DFT results

[r²SCAN] Sr2Au4Al3Sn in P-4m2: unscreened plasma energy of free electrons = 4.80 eV, least unscreened plasma energy over polarisations = 2.18 eV, lowest plasmon = 11.75 eV, plasmonic quality −ε1/ε2 at 633 nm = 0.87, sunlight absorbed by an opaque piece = 30 %, daylight through a 10 nm film = 29 %
[r²SCAN] D022 HfAl3 in I4/mmm: unscreened plasma energy of free electrons = 5.01 eV, least unscreened plasma energy over polarisations = 4.74 eV, lowest plasmon = 16.67 eV, sunlight absorbed by an opaque piece = 47 %, daylight through a 10 nm film = 16 %, width of hyperbolic range = 0.00 eV
[r²SCAN] NbPd6Bi in P4/mmm, tetragonal: unscreened plasma energy of free electrons = 3.73 eV, sunlight absorbed by an opaque piece = 38 %, daylight through a 10 nm film = 15 %, width of hyperbolic range = 0.00 eV, mean interband ε2 from 800 to 2500 nm = 43
[r²SCAN] Mn3Ni in P63/mmc: unscreened plasma energy of free electrons = 3.47 eV, lowest plasmon = 13.21 eV, sunlight absorbed by an opaque piece = 43 %, daylight through a 10 nm film = 18 %, mean interband ε2 from 800 to 2500 nm = 31